Simulation summary

When tetragonal Ga₈FeTb₂ (P4/mmm, tetragonal) is calculated with DFT (r2SCAN), the C11 is 157 GPa, the C12 is 29.9 GPa, the C13 is 46.1 GPa, the C33 is 157 GPa, the C44 is 51.6 GPa and the C66 is 46.8 GPa.
When orthorhombic In₆Y₅La (Immm, orthorhombic) is calculated with DFT (r2SCAN), the L* value is 83, the CIELAB red-green coordinate a* is -1, the b* value is 0.00 and the C* is 1.
We ran r2SCAN + spin-orbit coupling on monoclinic C₆H₁₂CaO₁₂Zn (C2/c, monoclinic) and found that its valence-band spin splitting Δv is 0.00 meV, its valence-band spin-splitting strength αv is 0.00 eV Å, its conduction-band spin splitting is 0.00 meV and its conduction-band spin-splitting coefficient α is 0.00 eV Å.
We ran MACE-MPA-0 (machine-learned potential) on monoclinic SnCdAsSb (Cc, monoclinic) and found that its volume per atom is 33 Å^3/atom.
When triclinic C₂₆H₃₂N₁₀NiS₂ (P1̄, triclinic) is calculated with r2SCAN+rVV10, the Ni 3d orbital occupancy per atom is 8.3, the DOS-weighted average of E − E_VBM over occupied Ni 3d states is -1.50 eV, the C 2p orbital occupancy per atom is 2.8, the DOS-weighted average of E − E_VBM over occupied C 2p states is -5.40 eV, the N 2p orbital occupancy per atom is 3.4 and the DOS-weighted average of E − E_VBM over occupied N 2p states is -5.03 eV.
When the (100) surface of HgCd3S4 (P-43m) is calculated with r2SCAN+rVV10, the γ_surf is 0.5 J/m².
When diffusion of the Mn_Al-V_Al complex in cubic Al (aluminium) (Fm3̄m, cubic) (fcc) is calculated with DFT (r2SCAN), the E_mig for 3D diffusion is 1.21 eV, the highest saddle-point energy for solute jumps is 1.21 eV, the activation energy of the diffusion coefficient is 1.96 eV, the vacancy formation energy (VFE) is 0.79 eV and the E_bind of the vacancy-impurity complex (attractive if > 0) is 0.04 eV. In the lab, Al (Fm-3m) shows an activation energy of diffusion of 2.2 eV (for Mn, lattice diffusion).
We ran r2SCAN+D3(BJ) on monoclinic CuY₂LaO₆ (Pm, monoclinic) (remark: doubtful: it includes the strain energy of another functional's geometry) and found that its E_f is -3.0 eV/atom.
We ran r2SCAN+rVV10 on non-crystalline 43.9Ta₂O₅·56.1GeO₂ (remark: a learned potential made the glass) and found that its ρ is 6.08 g/cm3.
When monoclinic Sc₅As₂ (C2/c, monoclinic) is calculated with DFT (r2SCAN), the mass density is 4.15 g/cm3.
We ran hybrid DFT (HSE06) on rhombohedral ZnTiO₃ (zinc metatitanate) (R3̄c, rhombohedral) and found that its calculated smallest direct gap is 4.08 eV. In the lab, ZnTiO3 (R-3) shows a band gap of 3.06 eV.
We ran r2SCAN+U on monoclinic Cr₂InFeO₈ (C2/m, monoclinic) and found that its convex hull distance ΔE_hull is 88 meV per atom and its mass density is 4.39 g/cm3.